First-principles data

DFT (PBEsol) predicts that cesium hexafluoroiridate(IV) (space group P$\bar{3}$m1) has a density of states within about 0.2 eV of the Fermi level of 0.886 states/eV per atom, a spin polarisation near the Fermi level of -98.64 %, a shear modulus (Hill average) of 9.28 GPa, a Young's modulus (Hill average) of 24.39 GPa, an elastic constant C11 of 41.76 GPa and an elastic constant C12 of 19.59 GPa.